| Compound | Space group | System | Theory | Result |
|---|---|---|---|---|
| Li2MgSi | P-43m, No. 215 | Al_Mg, site 3c at 0 0.5 0.5 | HSE06 | (+/0) charge transition level above the VBM 0.48 eV; donor ionization energy (+/0) 0.02 eV |
| LaMoO4 | C2/c, No. 15 | - | r2SCAN+U shifted to the HSE06 gap | n(0) 2.25; ε_∞ 5.05; index of refraction n for 589 nm light 2.38; Δn(λ → ∞) 0.097; Δn at 589 nm 0.074; E_onset (direct absorption, α = 1/μm) 2.16 eV |
| Mg5Zn2O7 | I4/mmm, No. 139 | - | PBEsol | lowest optical phonon frequency at Γ (imaginary shown as negative) 92.38 cm-1; orientationally averaged electronic relative permittivity ε_r,∞ 3.738; average lattice thermal conductivity at 300 K 16.66 W/m-K; phonon thermal conductivity perpendicular to the c-axis at 300 K 18.87 W/m-K; lattice thermal conductivity (κ_xx + κ_yy + κ_zz)/3 at 300 K with one isotope per element 17.14 W/m-K; directionally averaged long-wavelength refractive index 1.933 |
| KGeAsTe3 | P2_1/m, No. 11 | - | r2SCAN+rVV10 | calculated lowest direct bandgap 0.90 eV; calculated band gap in the presence of spin-orbit coupling 0.70 eV |
| Ba3Mg8Zn3 | Immm | - | r²SCAN | second-order elastic constant C44 6.9 GPa; second-order elastic constant C55 21.2 GPa; second-order elastic constant C66 16.2 GPa |
| GeTeSe | P1, No. 1 | at 600 K | r2SCAN+rVV10 | v_median of heat carriers along the axis of smallest κ 0.98 km/s; median lifetime of heat-carrying phonons along the direction of lowest thermal conductivity 10 ps |
| C9H14AgN3O5 | P-1 | - | r2SCAN+rVV10 | closest O–H contact distance 0.98 Å; closest N–H contact distance 1.02 Å; closest C–H contact distance 1.08 Å; closest O–N contact distance 1.23 Å; closest C–O contact distance 1.26 Å; d_NN(C–C) 1.38 Å |
| ScHfCo4 | F-43m | - | r²SCAN | mean local plus induced spin moment per Co atom 1.02 μB |
| TlAlV2O8 | C2/m, No. 12 | - | r²SCAN | K_0 94 GPa |
| C20H10BF2N3S4 | P-1, No. 2 | V_F, site 2i at 0.4 0.78 0.13 | r2SCAN+rVV10 with HSE06 band edges | N_unpaired (q = +1) 0.00; N_unpaired (q = 0) 1 |
| La3BeScS7 | P6_3, No. 173 | at 300 K | r²SCAN | lattice thermal conductivity 2.2 W/m-K; isotopically pure lattice thermal conductivity 2.2 W/m-K; lattice thermal conductivity at a grain size of 100 nm 1.6 W/m-K; lattice contribution to the thermal diffusivity 1.4 mm²/s; volumetric specific heat at constant volume 1.61 MJ/(m³ K); mode-heat-capacity-weighted average anharmonic linewidth as a percentage of frequency 1.9 |
| Lu2Ge2O7 | P-1, No. 2 | - | r²SCAN | electron DOS effective mass 0.39 m₀; effective conduction band density of states (300 K) 6.2e+18 cm^-3; gap to the next-higher conduction band 1.18 eV; hole mass 15 m₀; valence band DOS mass 14 m₀; effective density of states at the valence band edge at 300 K 1.4e+21 cm^-3 |
| MnAl4 | I4/m, No. 87 | - | PBEsol | magnetic moment 0.26 μ_B/atom |
| V2Ni6Rh | C2/m, No. 12 | - | r²SCAN | CIELAB lightness L* 87; a* coordinate in CIELAB color space -1; b* 0.00; C* value in CIELAB color space 1 |
| AcH2 (111)/RbTbSe2 (0001) | - | - | r2SCAN+rVV10 | minimum distance across the interface d_min 2.97 Å; interface dipole barrier 1.39 eV |
| Sc2PAs | P4/mmm, No. 123 | neutral H_i, 32-atom cell | r2SCAN+SOC | electronic density of states near the Fermi level (within about 0.4 eV) 0.138 states/eV per atom |